First-principles data

| compound | space group | method | remark | result |
|---|---|---|---|---|
| CaCuB | P-6m2 | N12 | doubtful: it relaxed to a cell whose proportions differ from the given one's by over 8% | unit cell volume 46.28 Å³; number of atoms in the cell 3 |
| ordered Pd4Te0.5S0.5 | P-4, #81 | SevenNet-l3i5 (machine-learned potential) | - | unit cell volume (10 atoms) 164.7 Å³; volume per atom 16.47 Å³ |
| BaPtGa | P6_3/mmc, #194 | MS2 | - | unit cell volume (Z = 2) 158.3 Å³ |
| CsGeO6Cl | P312, #149 | hybrid DFT (HSE06) | - | unit cell volume 131.3 Å³; number of formula units Z 1 |
| La3Rh3Ga | Cmcm | DFT (r2SCAN) | - | unit cell volume (28 atoms) 634.8 Å³ |
| MgSnAsP | Cc | hybrid DFT (HSE06) | - | unit cell volume (Z = 4) 419.8 Å³ |
| LaAlPAs | P-4m2, #115 | DFT (r2SCAN) | - | unit cell volume 231.8 Å³; number of atoms in the cell 8 |
| In4As2PSb | P-42m, #111 | DFT (PBEsol) | - | unit cell volume (8 atoms) 232.4 Å³ |
| Ti2NbAl5 | P4/mmm, #123 | RPBE | - | unit cell volume 131.8 Å³; number of formula units Z 1 |
| NaCu4Se4 | P-3m1, #164 | PET-OMat-S (machine-learned potential) | - | unit cell volume 178.3 Å³; number of formula units Z 1 |
| TlAgHg2Si2O2F12 | P1 | HSEsol | - | unit cell volume (20 atoms) 240.6 Å³ |
| ScAuSe2 | R-3m, #166 | PET-OMat-S (machine-learned potential) | - | unit cell volume (hexagonal axes, 12 atoms) 266.4 Å³ |